crystal & symmetry & method & distance from barium to the closest atom in its first coordination shell [angstrom] & longest Ba–neighbour distance in the first coordination sphere [angstrom] \\
\hline
Ba$_2$V$_3$O$_9$ (barium vanadium oxide) & P2$_1$, No. 4 & r2SCAN & 2.625 & 3.191 \\